Calculated properties

TiGe (titanium germanide) (P63/mmc, no. 194) was studied in RPBE, where its volume of the unit cell (4 atoms) equals 88.93 Å³.
RbCaSb (P4/nmm) was studied in r2SCAN+rVV10, where its conventional cell volume (Z = 2) equals 241.7 Å³ and its volume per atom equals 40.29 Å³.
Within SevenNet-l3i5+D3(BJ) (machine-learned potential), InGa5Al2Se8 (indium gallium aluminum selenide) (P3m1, no. 156) is found to have a volume of the unit cell of 403.7 Å³ and a number of atoms in the cell of 16.
the Ag-Ni-Sn compound AgNiSn2 (P-3m1, no. 164) was studied in MACE-MPA-0 (machine-learned potential), where its unit cell volume equals 82.48 Å³ and its number of atoms in the cell equals 4.